Computed values

With r2SCAN+U, we obtain for TiTaO4 (C2) a net magnetic moment of 0.00 μB/formula unit.

With r2SCAN+rVV10, we obtain for PdRuSi2Te2 (P21/c, monoclinic) a net magnetic moment of 0.00 μB/formula unit.

With r2SCAN+rVV10, we obtain for Ba3GeO (R-3, rhombohedral) a net magnetic moment of 0.00 μB/formula unit.

With r²SCAN, we obtain for lithium strontium chloride (LiSrCl3) (R3c, rhombohedral) a net magnetic moment of 0.00 μB/formula unit.

Calculations on intermetallic Th2Al (I4/mcm, tetragonal) with PBE yield a net magnetic moment of 0.00 μB/formula unit.

Calculations on FeO (C2/c) with HSE06 yield a net magnetic moment of 0.00 μB/formula unit.

Calculations on GeHfO8VZr (I-4, tetragonal) with PBEsol (remark: another spin order may be lower) yield a net magnetic moment of 1.00 μB/formula unit.

Calculations on HoFe4Al8 (I4/mmm) with r²SCAN (remark: 4f moments left out) yield a net magnetic moment of 6.99 μB/formula unit.

With LDA, we obtain for intermetallic MnIrZn4 (Immm, orthorhombic) (remark: not the ground state) a net magnetic moment of 3.56 μB/formula unit.

Calculations on intermetallic MnCoPd3Cu3 (P-4m2, tetragonal) with SCAN (remark: another spin order may be lower) yield a net magnetic moment of 7.17 μB/formula unit.

With PBEsol, we obtain for intermetallic NaTl2Bi (Fm-3m, cubic) a net magnetic moment of 0.00 μB/formula unit.

Calculations on Cu2Na2O7Si2 (C2, monoclinic) with r²SCAN (remark: the magnetic order is undecided) yield a net magnetic moment of 2.00 μB/formula unit.